DFT-r2SCAN predicts that monoclinic TaNbO2N2 (C2/m) has a cohesive energy with spin-orbit coupling of 6.90 eV/atom. r²SCAN+U+rVV10 gives trigonal HfVI6 (P-31m) a magnetic moment of 0.00 μB/atom. DFT-r2SCAN predicts that TiNi4Al5 (P4/mmm) (+1% biaxial strain in the (001) plane) has a volume of 12.7 Å³/atom. r²SCAN+rVV10 gives monoclinic La3BiPO (P2_1/m) a plasma frequency of 2.09 eV, a rms Fermi velocity of 3.39 ×10⁵ m/s, a resistivity times mean free path of 40.1 ×10⁻¹⁶ Ω m², a lowest plasma frequency of 1.65 eV, a highest plasma frequency of 2.33 eV and a resistivity times mean free path along best axis of 31.9 ×10⁻¹⁶ Ω m². DFT-r2SCAN predicts that orthorhombic FeCo2Pt6 (Fmmm) (remark: metallic, and in good metals electrons carry most of the heat) has a bulk over shear modulus of 2.50, a longitudinal sound speed of 4.54 km/s, a transverse sound speed of 2.32 km/s, a mean sound speed of 2.60 km/s, a Debye temperature of 320 K and a minimum lattice thermal conductivity of 0.87 W/(m K). r²SCAN+U predicts that orthorhombic MnHfSb2O8 (Cmmm) (300 K) has a lattice thermal conductivity within one 100 nm grain (a) of 12 W/(m K), a lattice thermal conductivity within one 100 nm grain (b) of 8.3 W/(m K) and a lattice thermal conductivity within one 100 nm grain (c) of 13 W/(m K). DFT-r2SCAN predicts that MoP/3C-SiC(110) has an interface energy of 2.69 J/m². r²SCAN+rVV10 gives monoclinic RbAuGeS3 (C2/m) a mean Bader basin volume (Rb) of 30.0 Å³, a mean Bader basin volume (Au) of 30.5 Å³, a mean Bader basin volume (Ge) of 12.6 Å³ and a mean Bader basin volume (S) of 29.9 Å³. WC gives Ba3Cu2Cd2As4 (P-3m1) a calculated smallest direct gap of 0.334 eV. DFT-r2SCAN gives orthorhombic Sc2Ni3B6 (Cmmm) a magnetic moment of 0.00 μB/atom. r²SCAN+rVV10 gives monoclinic NaBiTeS (P2_1/m) a shear modulus of 24 GPa and a Young's modulus of 59 GPa. DFT-r2SCAN gives the orthorhombic Ag4Cd2Al3(013) surface (Amm2) a surface energy of 0.72 J/m2. DFT-r2SCAN predicts that rhombohedral Ba2In15Sn2 (R-3m) has a mean Bader basin volume (Ba) of 30.6 Å³, a mean Bader basin volume (In) of 28.3 Å³ and a mean Bader basin volume (Sn) of 30.5 Å³. DFT (LDA) predicts that monoclinic Pb4SeS2Te (C2/m) (remark: doubtful: it includes the strain energy of another functional's geometry) has a formation energy of -0.49 eV/atom. DFT-r2SCAN gives tetragonal HfNi5As (P4/mmm) a states at the Fermi level of 0.54 per eV per atom. DFT-r2SCAN predicts that monoclinic NH4B3O5 (C2/c) has a hole mass (at 3° from c) of 1.9 m_e, a hole mass (at 3° from the normal to the bc plane) of 8.3 m_e and a hole mass (along b) of 18 m_e. rev-vdW-DF2 predicts that rhombohedral Sc3Te4 (R3m) has a density of 5.39 g/cm³, an energy above competing phases of 75 meV/atom and a states at Fermi level of 0.36 per eV per atom. DFT-r2SCAN gives MnIr2Al4 (R-3m) a shear modulus of 86.0 GPa, a Young's modulus of 220 GPa, a Poisson ratio of 0.28, a density of 8.71 g/cm³, a hydrostatic bulk modulus of 168 GPa and a universal anisotropy index of 0.29. DFT-r2SCAN predicts that orthorhombic Tl2Cu2S3 (Pnma) has an electron density of states mass of 0.84 m_e, an effective density of conduction states at 300 K of 1.9e+19 per cm³, a distance to the next conduction band of 0.00 eV, a hole mass of 1.5 m_e, a hole density of states mass of 5.1 m_e and an effective density of valence states at 300 K of 2.9e+20 per cm³. HSE06+BSE gives tetragonal K3Mg2F7 (I4/mmm) ((001) in-plane biaxial strain of -1%) a binding energy of the lowest direct exciton of 2.006 eV, an energy of the lowest bright exciton of 7.330 eV and a refractive index at 589 nm with excitons of 1.469. DFT-r2SCAN gives tetragonal SrYB12 (P4/mmm) a plasma frequency of 3.88 eV, a rms Fermi velocity of 8.88 ×10⁵ m/s, a resistivity times mean free path of 29.6 ×10⁻¹⁶ Ω m², a lowest plasma frequency of 3.26 eV, a highest plasma frequency of 4.16 eV and a resistivity times mean free path along best axis of 25.8 ×10⁻¹⁶ Ω m². DFT-PBEsol predicts that monoclinic Ba2SrZr3O9 (Pm) (keeping the Ba2SrTi3O9 lattice) has a hole mass (harmonic mean over directions) of 0.747 m_e. r²SCAN+rVV10 and r²SCAN gives triclinic AsTeSe2 (P1) a strongest Raman line of 176 cm-1, a strongest Raman line percent of area of 17, a strongest Raman line efficiency of 8200 ×10⁻⁹ per cm per sr, a total Raman efficiency of 48000 ×10⁻⁹ per cm per sr and a mean electronic permittivity of 8.11. r²SCAN+U+rVV10 predicts that triclinic CuRe2(NH3)4O8 (P-1) has a mean spins with what they induce (Cu) of 1 μB.